Calculated properties

Mn$_{3}$Zn$_{2}$Ga$_{2}$ (space group #12); DFT (r2SCAN); net spin moment: 1.47 μ_B/atom
La2AgZn3Sn4 (space group P-4m2); DFT (r2SCAN); maximum ρλ over the transport axes: 99.1 ×10⁻¹⁶ Ω m²
(010)-oriented Pt$_{5}$Ni surface (space group #65), film 17.4 angstroms in thickness; hybrid DFT (HSE06); D(E) averaged from about 0.2 eV below to about 0.2 eV above E$_{F}$: 0.583 states/eV per atom; spin polarization around the Fermi energy: 1.36 %; maximum local spin moment: 1.533 μB
Pd$_{5}$Te$_{6}$ (space group #12); DFT (r2SCAN); partial DOS of Pd 4d states at E$_{F}$ per eV and Pd atom: 0.39; partial DOS of Te 5s states at E$_{F}$ per eV and Te atom: 0.037; partial DOS of Te 5p states at E$_{F}$ per eV and Te atom: 0.71